r²SCAN gives ordered Hf₀.₈₇₅Ti₀.₁₂₅O₂ (space group No. 2) (at T = 600 K) a κ_L of 3.3 W/m-K, a k_L (no isotope scattering) of 3.3 W/m-K, a κ_L at 100 nm grain size of 2.9 W/m-K, a phononic thermal diffusivity of 0.97 mm²/s, an isochoric heat capacity per unit volume of 3.37 MJ/(m³ K) and a C_v-weighted anharmonic phonon linewidth as % of frequency of 4.0.
r2SCAN+U gives Ga₂O₇V₂ (space group No. 15) (at T = 300 K) a κ_L,a of 3.3 W/m-K, a κ_lat (b axis) of 3.1 W/m-K and a lattice thermal conductivity κ_l in the c direction of 3.3 W/m-K.
r²SCAN gives LaMn2SiN (space group Cmcm) (at 300 K) a κ_L,a of 11 W/m-K, a κ_lat (b axis) of 9.6 W/m-K and a lattice thermal conductivity κ_l in the c direction of 11 W/m-K.
r²SCAN gives GeS₂Sr (space group No. 6) (at T = 600 K) a κ_L of 1.3 W/m-K, a k_L (no isotope scattering) of 1.3 W/m-K, a κ_L at 100 nm grain size of 1.1 W/m-K, a phononic thermal diffusivity of 0.75 mm²/s, an isochoric heat capacity per unit volume of 1.73 MJ/(m³ K) and a C_v-weighted anharmonic phonon linewidth as % of frequency of 7.9.
r2SCAN+U gives Bi₂MnO₆Ti (space group No. 146) (at T = 300 K) a κ_L of 2.3 W/m-K, a k_L (no isotope scattering) of 2.3 W/m-K, a κ_L at 100 nm grain size of 1.9 W/m-K, a phononic thermal diffusivity of 0.87 mm²/s, an isochoric heat capacity per unit volume of 2.59 MJ/(m³ K) and a C_v-weighted anharmonic phonon linewidth as % of frequency of 6.0.
r2SCAN+rVV10 predicts that CaS₆Sr₅ (space group No. 12) (at T = 600 K) has a κ_L of 3.7 W/m-K, a k_L (no isotope scattering) of 3.7 W/m-K, a κ_L at 100 nm grain size of 2.4 W/m-K, a phononic thermal diffusivity of 2.4 mm²/s, an isochoric heat capacity per unit volume of 1.54 MJ/(m³ K) and a C_v-weighted anharmonic phonon linewidth as % of frequency of 3.0.
r2SCAN+U predicts that Co₂MgO₈V₂ (space group No. 12) (at T = 300 K) has a κ_L,a of 7.4 W/m-K, a κ_lat (b axis) of 6.6 W/m-K and a lattice thermal conductivity κ_l in the c direction of 7.9 W/m-K.
r²SCAN predicts that O₄PdS (space group No. 84) (at T = 600 K) has a κ_L,a of 6.0 W/m-K, a κ_lat (b axis) of 6.0 W/m-K and a lattice thermal conductivity κ_l in the c direction of 6.8 W/m-K.
r²SCAN predicts that N₃Sr₂Ta (space group No. 15) (at T = 300 K) has a κ_L of 2.2 W/m-K, a k_L (no isotope scattering) of 2.2 W/m-K, a κ_L at 100 nm grain size of 1.8 W/m-K, a phononic thermal diffusivity of 1.2 mm²/s, an isochoric heat capacity per unit volume of 1.90 MJ/(m³ K) and a C_v-weighted anharmonic phonon linewidth as % of frequency of 2.7.
r²SCAN gives O₂₀Sn₇Ti₃ (space group No. 65) (at T = 300 K) a κ_L of 16 W/m-K, a k_L (no isotope scattering) of 17 W/m-K, a κ_L at 100 nm grain size of 9.3 W/m-K, a phononic thermal diffusivity of 6.1 mm²/s, an isochoric heat capacity per unit volume of 2.66 MJ/(m³ K) and a C_v-weighted anharmonic phonon linewidth as % of frequency of 1.5.
r2SCAN+U gives CrO₇P₂Zn (space group No. 2) (at T = 600 K) a κ_L of 1.8 W/m-K, a k_L (no isotope scattering) of 1.8 W/m-K, a κ_L at 100 nm grain size of 1.7 W/m-K, a phononic thermal diffusivity of 0.56 mm²/s, an isochoric heat capacity per unit volume of 3.22 MJ/(m³ K) and a C_v-weighted anharmonic phonon linewidth as % of frequency of 6.0.
r2SCAN+rVV10 predicts that KCeSiS4 (space group P21) (at 600 K) has a κ_L of 0.53 W/m-K, a k_L (no isotope scattering) of 0.53 W/m-K, a κ_L at 100 nm grain size of 0.49 W/m-K, a phononic thermal diffusivity of 0.33 mm²/s, an isochoric heat capacity per unit volume of 1.59 MJ/(m³ K) and a C_v-weighted anharmonic phonon linewidth as % of frequency of 7.7.
r²SCAN gives O₂Ta (space group No. 61) (at T = 600 K) a κ_L of 5.1 W/m-K, a k_L (no isotope scattering) of 5.1 W/m-K, a κ_L at 100 nm grain size of 3.8 W/m-K, a phononic thermal diffusivity of 1.5 mm²/s, an isochoric heat capacity per unit volume of 3.31 MJ/(m³ K) and a C_v-weighted anharmonic phonon linewidth as % of frequency of 3.4.
r2SCAN+rVV10 gives AgGaTeSe (space group I212121) (at 300 K) a κ_L of 0.59 W/m-K, a k_L (no isotope scattering) of 0.60 W/m-K, a κ_L at 100 nm grain size of 0.54 W/m-K, a phononic thermal diffusivity of 0.41 mm²/s, an isochoric heat capacity per unit volume of 1.46 MJ/(m³ K) and a C_v-weighted anharmonic phonon linewidth as % of frequency of 5.9.
r²SCAN gives CuS₃ScSr (space group No. 63) (at T = 600 K) a κ_L of 1.4 W/m-K, a k_L (no isotope scattering) of 1.4 W/m-K, a κ_L at 100 nm grain size of 1.2 W/m-K, a phononic thermal diffusivity of 0.71 mm²/s, an isochoric heat capacity per unit volume of 2.02 MJ/(m³ K) and a C_v-weighted anharmonic phonon linewidth as % of frequency of 5.8.
r²SCAN gives PdCrO4 (space group Cmmm) (at 300 K) a κ_L of 39 W/m-K, a k_L (no isotope scattering) of 40 W/m-K, a κ_L at 100 nm grain size of 23 W/m-K, a phononic thermal diffusivity of 13 mm²/s, an isochoric heat capacity per unit volume of 2.98 MJ/(m³ K) and a C_v-weighted anharmonic phonon linewidth as % of frequency of 0.85.
r²SCAN gives Gd2Si2O7 (space group Pnma) (at 300 K) a κ_L,a of 4.1 W/m-K, a κ_lat (b axis) of 5.5 W/m-K and a lattice thermal conductivity κ_l in the c direction of 4.7 W/m-K.
r2SCAN+rVV10 predicts that chalcopyrite As₂CdSn (space group No. 122) (at T = 300 K) has a κ_L of 8.0 W/m-K, a k_L (no isotope scattering) of 8.2 W/m-K, a κ_L at 100 nm grain size of 3.1 W/m-K, a phononic thermal diffusivity of 5.7 mm²/s, an isochoric heat capacity per unit volume of 1.41 MJ/(m³ K) and a C_v-weighted anharmonic phonon linewidth as % of frequency of 1.3. Experiment gives it a thermal conductivity of 4 W/(m K) (298 K).
r2SCAN+rVV10 gives SrI2 (space group Pnma) (at 300 K) a κ_L of 0.98 W/m-K, a k_L (no isotope scattering) of 0.98 W/m-K, a κ_L at 100 nm grain size of 0.72 W/m-K, a phononic thermal diffusivity of 1.0 mm²/s, an isochoric heat capacity per unit volume of 0.97 MJ/(m³ K) and a C_v-weighted anharmonic phonon linewidth as % of frequency of 3.5.
r²SCAN gives Y3Mg2VS8 (space group R-3m) (at 600 K) a κ_L of 2.7 W/m-K, a k_L (no isotope scattering) of 2.7 W/m-K, a κ_L at 100 nm grain size of 1.9 W/m-K, a phononic thermal diffusivity of 1.5 mm²/s, an isochoric heat capacity per unit volume of 1.73 MJ/(m³ K) and a C_v-weighted anharmonic phonon linewidth as % of frequency of 4.7.
r²SCAN predicts that BaSr2GaO4F (space group I4/mcm) (at 300 K) has a κ_L of 2.8 W/m-K, a k_L (no isotope scattering) of 2.8 W/m-K, a κ_L at 100 nm grain size of 2.2 W/m-K, a phononic thermal diffusivity of 1.2 mm²/s, an isochoric heat capacity per unit volume of 2.34 MJ/(m³ K) and a C_v-weighted anharmonic phonon linewidth as % of frequency of 2.5.
r²SCAN predicts that Cu₃In₃O₈ (space group No. 14) (at T = 600 K) has a κ_L of 3.9 W/m-K, a k_L (no isotope scattering) of 3.9 W/m-K, a κ_L at 100 nm grain size of 2.9 W/m-K, a phononic thermal diffusivity of 1.2 mm²/s, an isochoric heat capacity per unit volume of 3.20 MJ/(m³ K) and a C_v-weighted anharmonic phonon linewidth as % of frequency of 4.4.
r2SCAN+rVV10 predicts that Ca₂Cl₉Cs₃Mg (space group No. 164) (at T = 300 K) has a κ_L,a of 0.92 W/m-K, a κ_lat (b axis) of 0.92 W/m-K and a lattice thermal conductivity κ_l in the c direction of 0.88 W/m-K.
r2SCAN+rVV10 gives Fe2SeS (space group P4mm) (at 600 K) a κ_L,a of 3.4 W/m-K, a κ_lat (b axis) of 3.4 W/m-K and a lattice thermal conductivity κ_l in the c direction of 0.68 W/m-K.
r²SCAN predicts that CuBSeS (space group Cc) (at 600 K) has a κ_L,a of 3.7 W/m-K, a κ_lat (b axis) of 3.3 W/m-K and a lattice thermal conductivity κ_l in the c direction of 4.1 W/m-K.
r²SCAN predicts that F₆Rb₂Th (space group No. 189) (at T = 300 K) has a κ_L of 1.9 W/m-K, a k_L (no isotope scattering) of 1.9 W/m-K, a κ_L at 100 nm grain size of 1.6 W/m-K, a phononic thermal diffusivity of 0.90 mm²/s, an isochoric heat capacity per unit volume of 2.17 MJ/(m³ K) and a C_v-weighted anharmonic phonon linewidth as % of frequency of 4.6.
r2SCAN+U predicts that MgMn₃NiO₈ (space group No. 166) (at T = 600 K) has a κ_L of 8.3 W/m-K, a k_L (no isotope scattering) of 8.4 W/m-K, a κ_L at 100 nm grain size of 6.1 W/m-K, a phononic thermal diffusivity of 2.4 mm²/s, an isochoric heat capacity per unit volume of 3.51 MJ/(m³ K) and a C_v-weighted anharmonic phonon linewidth as % of frequency of 2.1.
r2SCAN+rVV10 predicts that ordered Sr₀.₇₅Ca₀.₂₅Se (space group No. 65) (at T = 300 K) has a κ_L of 9.1 W/m-K, a k_L (no isotope scattering) of 9.5 W/m-K, a κ_L at 100 nm grain size of 5.6 W/m-K, a phononic thermal diffusivity of 6.7 mm²/s, an isochoric heat capacity per unit volume of 1.37 MJ/(m³ K) and a C_v-weighted anharmonic phonon linewidth as % of frequency of 0.80.
r²SCAN predicts that Cu₂GeS₂Se₂Zn (space group No. 42) (at T = 300 K) has a κ_L,a of 6.3 W/m-K, a κ_lat (b axis) of 7.2 W/m-K and a lattice thermal conductivity κ_l in the c direction of 6.0 W/m-K.
r²SCAN predicts that P₁₄Sr₃ (space group No. 14) (at T = 600 K) has a κ_L of 0.40 W/m-K, a k_L (no isotope scattering) of 0.40 W/m-K, a κ_L at 100 nm grain size of 0.39 W/m-K, a phononic thermal diffusivity of 0.24 mm²/s, an isochoric heat capacity per unit volume of 1.67 MJ/(m³ K) and a C_v-weighted anharmonic phonon linewidth as % of frequency of 7.7.
r²SCAN predicts that Ga₆O₁₄Sr₅ (space group No. 14) (at T = 600 K) has a κ_L,a of 1.2 W/m-K, a κ_lat (b axis) of 1.2 W/m-K and a lattice thermal conductivity κ_l in the c direction of 0.85 W/m-K.
r²SCAN gives Nb₅Si₃ (space group No. 140) (at T = 600 K) (remark: metallic, and in good metals electrons carry most of the heat; by r2SCAN, their part is 29 W/(m K) at 300 K; the lattice part leaves out scattering by electrons, so may be too high) a κ_L,a of 14 W/m-K, a κ_lat (b axis) of 14 W/m-K and a lattice thermal conductivity κ_l in the c direction of 13 W/m-K.